First-principles data

ScNaF₄ (space group P4/mmm, No. 123) by DFT-HSE06 -> calculated direct band gap 7.942 eV
Si2BAs (space group I-42d), neutral Si vacancy, Si-rich by DFT-r2SCAN -> defect formation energy 3.16 eV
Ni2CuSb (space group Fm-3m) by DFT-r2SCAN -> R(450 nm) 49 %, R(550 nm) 42 %, R(633 nm) 27 %, R(650 nm) 27 %
Y₃UO₇ (space group Cmcm, No. 63) by DFT-HSE06 -> calculated energy band gap 3.53 eV
NbMnRu₂ (space group Fm3̄m, No. 225) by DFT-r2SCAN -> density of states at the Fermi energy 0.77 per eV per atom
Ce₃CuGeS₇ (space group P6₃, No. 173) by DFT-r2SCAN -> size of the Ge NMR quadrupolar coupling C_Q 9.16 MHz, highest-frequency Ge NQR line 1.53 MHz
Sr₂Cu₃GaGe₄ (space group P4̄m2, No. 115) by DFT-r2SCAN -> partial DOS of Sr 4d states at E_F per eV and Sr atom 0.27, partial DOS of Cu 3d states at E_F per eV and Cu atom 0.14, partial DOS of Ga 4s states at E_F per eV and Ga atom 0.059, partial DOS of Ga 4p states at E_F per eV and Ga atom 0.11, partial DOS of Ge 4s states at E_F per eV and Ge atom 0.036, partial DOS of Ge 4p states at E_F per eV and Ge atom 0.44
Cu(001)–MgTiO₃(101̄4) interface by r2SCAN+rVV10 with HSE06 band edges -> n-type barrier height 1.19 eV
Er₂O₂S (space group P3̄m1, No. 164), temperature: 300 K by DFT-r2SCAN -> lattice thermal conductivity κ_L in the a direction 18 W/(m K), phonon thermal conductivity along b 18 W/(m K), LTC along the c-axis 12 W/(m K)
Sn₄OF₆ (space group P2₁2₁2₁, No. 19) by DFT-r2SCAN -> average electron effective mass 2.00 m_0
InGa3P2As2 (space group P3m1), at 2 GPa by PET-OMAD-S (machine-learned potential) -> lowest zone-center optical phonon frequency (negative if imaginary) 41.82 cm^-1
Sr₂VMoO₆ (space group I4/mmm, No. 139) by r2SCAN+U -> energy above hull (E_hull) 23 meV per atom, volumetric mass density 5.68 g/cm3
HfTi2MnCo8 (space group R3m) by DFT-r2SCAN -> ΔE_f -0.24 eV atom⁻¹
BaVBiO6 (space group P312) by DFT-r2SCAN (remark: doubtful) -> hole effective mass (harmonic mean over directions) 2.227 m_0
Y₃FeSn₃ (space group C2/m, No. 12) by DFT-r2SCAN -> Fe-site V_zz 2.70 ×10²¹ V/m², quadrupole asymmetry parameter for iron 0.92
Ba₄GaON₃ (space group Pbca, No. 61) by DFT-r2SCAN -> energy separation ΔE to the next valence band 0.00 eV